Task: estimate the r2SCAN result for Aurivillius-phase SrBi2Ta2O9 (Cmc21).
Answer: volume of the unit cell 776.2 Å³ and number of formula units Z 4

Task: estimate the r2SCAN result for CuPtAsS3 (P21).
Answer: volume of the unit cell (12 atoms) 204.4 Å³